Computed values

Calculations on tetragonal In2AlAs3 in I4/mmm, #139 with PET-MAD-S 1.6 (machine-learned potential) yield an elastic tensor component C44 of 29.10 GPa, a Poisson's ratio (Voigt–Reuss–Hill average) of 0.272, a longitudinal acoustic velocity (polycrystalline average) of 4.393 km s⁻¹, a shear sound speed (polycrystalline) of 2.458 km s⁻¹ and a Debye temperature from elastic constants of 293.2 K.

Calculations on monoclinic La2HgPdO6 in P2_1/c, #14 with HSE06 hybrid DFT yield a theoretical smallest valence-to-conduction band separation at the same k-point of 2.41 eV and a theoretical energy gap including spin-orbit interaction of 2.39 eV.

Calculations on monoclinic Tl6Br5F in C2/m, #12 with r2SCAN+rVV10 yield an effective hole mass 9° away from the [10−1] direction of 0.35 m0, an effective hole mass 11° away from the [101] direction of 0.47 m0 and an effective mass of holes in the b direction of 0.68 m0.

With r2SCAN meta-GGA, we obtain for tetragonal CdZnSi2P4 in I-4, #82 a formation energy per atom of -0.3 eV/atom.

Calculations on tetragonal Cs2AlCl5 in I4mm, #107 with HLE16 yield an electron effective mass of 0.96 m0.

With r2SCAN meta-GGA, we obtain for orthorhombic YPtGa in Pnma, #62 a C_abs/V of a small sphere in water (400–700 nm) of 21 μm²/μm³ and a C_abs/V of a small sphere in water (700–1350 nm) of 6.9 μm²/μm³.

Calculations on rhombohedral Sr3P2S8 in R-3c, #167 with HSE06 hybrid DFT yield a theoretical bandgap of 3.9 eV.

With r2SCAN meta-GGA, we obtain for iridium-193 Mössbauer spectra of orthorhombic Nb12IrAl3 in Pmmm, #47 an Ir IS vs. Ir metal of 1.76 mm/s.

With r2SCAN meta-GGA, we obtain for IrGa2 in Immm an average DOS within approximately ±0.2 eV of the Fermi level of 0.207 states/eV per atom, a Fermi-surface average of vF of 7.595 10⁵ m/s, an isotropically averaged Drude plasma energy of 5.035 eV and a direction-averaged ρλ of 17.20 10⁻¹⁶ Ω m².

With r2SCAN meta-GGA, we obtain for Zr4Co3Cu in Pmm2 a Drude plasma energy ħΩ_p of 2.76 eV, a Fermi-surface rms average of vF of 2.44 ×10⁵ m/s, a product of resistivity and mean free path of 17.6 ×10⁻¹⁶ Ω m², a minimum plasma frequency of 2.07 eV, a maximum plasma energy ħω_p of 3.34 eV and a ρλ product along the best axis of 12.6 ×10⁻¹⁶ Ω m².

Experimentally, V4O7 (P-1) has a band gap of 0.15 eV. Calculations on triclinic V4O7 in P-1, #2 with AM05 yield a theoretical bandgap of 0.0 eV.

Calculations on triclinic P2O2Te in P1, #1 with r2SCAN+rVV10 yield a volume per atom of 19 Å3/atom.